DFT results

crystal	space group	case	functional	remark	result
Ta4ZnGaC	F-43m	-	DFT-r2SCAN	-	rigidity modulus 125 GPa; Young's modulus 317 GPa
orthorhombic SnPd5Sc2	Pbam	-	DFT-r2SCAN	-	interband ε2 at 3 eV 16; interband ε2 at 5 eV 7.6
3R-silver gallium oxide	-	-	optB88-vdW	-	formation energy per atom -1.4 eV per atom
BaMn2TiSi2O10	P21/m	-	r2SCAN+U	-	mean atoms-in-molecules (AIM) basin volume for Ba 24.8 Å³; mean atoms-in-molecules (AIM) basin volume for Mn 8.9 Å³; mean atoms-in-molecules (AIM) basin volume for Ti 7.3 Å³; mean atoms-in-molecules (AIM) basin volume for Si 2.7 Å³; mean atoms-in-molecules (AIM) basin volume for O 14.7 Å³
monoclinic TiSc2Na2S6	C2/m	-	DFT-r2SCAN	-	magnitude of CQ(Sc) 2.24 MHz; highest NQR transition frequency for Sc 0.479 MHz; titanium electric field gradient (Vzz) -0.88 ×10²¹ V/m²; ηQ(Ti) 0.55; magnitude of CQ(Ti) 5.24 MHz; highest NQR transition frequency for Ti 1.09 MHz
monoclinic Bi2EuSrBa	P2/m	1/1 SL	DFT-PBEsol	-	DOS within ~0.4 eV of EF 1.804 states/eV per atom; spin polarization near the Fermi level 95.41 %; largest atomic spin magnetic moment 6.637 Bohr magnetons
orthorhombic MoMgCsF6	Imma	-	DFT-HSE06	-	maximum magnitude of the atomic-sphere moment μ(Mo) 1.73 Bohr magnetons
monoclinic Bi2Pd3Sb2	C2/m	-	DFT-r2SCAN	-	interband ε2 at 0.5 eV 99; interband ε2 at 0.75 eV 70; interband ε2 at 1 eV 53; interband ε2 at 1.25 eV 36; interband ε2 at 1.5 eV 27; interband ε2 at 2 eV 19
zircon-type lutetium orthovanadate	-	Lu-site Zr, at the chemical potential limit most favorable to the defect	r2SCAN with HSE06 band edges	further charges may be stable	formation energy (EF = Eg/2) -0.98 eV
monoclinic Bi2AgS3F	P21/m	-	DFT-r2SCAN	-	atomic volume 22 Å³/atom
tetragonal CuRuSc2	P4/mmm	-	DFT-r2SCAN	metallic, and in good metals electrons carry most of the heat	B/G ratio 2.26; longitudinal sound velocity 5.39 km s⁻¹; S-wave velocity VS 2.84 km s⁻¹; average speed of sound 3.18 km s⁻¹; Debye temperature TD 370 K; theoretical minimum κL 0.94 W/(m K)
orthorhombic KFr4Cl5	Immm	-	r2SCAN+rVV10	-	electron effective mass 0.38 m_0
monoclinic Zn2PO4F	C2/c	-	DFT-r2SCAN	-	phosphorus electric field gradient (Vzz) -0.59 ×10²¹ V/m²; ηQ(P) 0.79; fluorine electric field gradient (Vzz) 7.32 ×10²¹ V/m²; ηQ(F) 0.28
RhAu2Zn3	P4/mmm	(001) surface, ending in Au over Zn and Au	DFT-r2SCAN	-	work function φ 4.8 eV
hexagonal PdCoSi	P63/mmc	-	WC	-	DOS within ~0.2 eV of EF 0.608 states/eV per atom
monoclinic Ca5GeSe6	C2/m	-	r2SCAN+rVV10	-	root-mean-square displacement of calcium atoms along a at 298 K 0.098 Å; √⟨u_b²⟩ of Ca at 298 K 0.098 Å; square root of the c-axis mean-square displacement (MSD) of Ca at 298 K 0.098 Å; root-mean-square displacement of germanium atoms along a at 298 K 0.142 Å; √⟨u_b²⟩ of Ge at 298 K 0.144 Å; square root of the c-axis mean-square displacement (MSD) of Ge at 298 K 0.145 Å
orthorhombic CoHfP	Pnma	-	DFT-r2SCAN	-	magnitude of CQ(Co) 19.7 MHz; highest NQR transition frequency for Co 4.19 MHz; phosphorus electric field gradient (Vzz) 3.09 ×10²¹ V/m²; ηQ(P) 0.00
amorphous Se0.5556Ge0.2222Sb0.2222	-	-	r2SCAN+rVV10	a learned potential made the glass; its conductivities tend to be high	glass-limit thermal conductivity at 300 K from Cahill's formula 0.29 W/(m K); high-temperature amorphous limit of thermal conductivity (Cahill–Pohl) 0.30 W/(m K); vL 2.43 km s⁻¹; transverse sound velocity 1.33 km s⁻¹
orthorhombic Ca4SiN	Cmcm	-	r2SCAN+rVV10	elastically unstable	theoretical density 2.25 g/cm^3
tetragonal MoAlBa2O6	I4/mmm	-	r2SCAN+U shifted to the HSE06 gap	-	refractive index in the long-wavelength limit 2.24; electronic dielectric constant 5.01; n at 589 nm 2.34; static electronic birefringence 0.119; birefringence Δn at 589 nm 0.133; photon energy at which the direct absorption coefficient reaches 1 μm⁻¹ 3.11 eV
YMg(111)/hexagonal carbon(0001)	-	-	r2SCAN+rVV10	-	work of interfacial separation 1.03 J/m^2; shortest film–substrate distance 2.56 Å; V_CPD -1.53 eV
triclinic ordered CuIn0.75Al0.25Se2 (0 1 -5)	P1	terminated by 2 Se, with Cu4In3AlSe6 beneath and, on the other side, Cu4In3AlSe6-terminated, with 2 Se beneath	DFT-r2SCAN	-	average surface energy of the two slab faces 0.47 J/m^2; mean tensile surface stress averaged over in-plane directions 0.4 N/m
orthorhombic SnAg2TeS2	Imm2	S-site N	r2SCAN+rVV10 with HSE06 band edges	-	(−/0) acceptor level above the valence band 0.54 eV; (−/0) acceptor level below the conduction band 0.40 eV
Ta2WCu	Fm-3m	-	DFT-r2SCAN	-	lowest zone-center optical phonon frequency (negative if imaginary) 135.5 cm⁻¹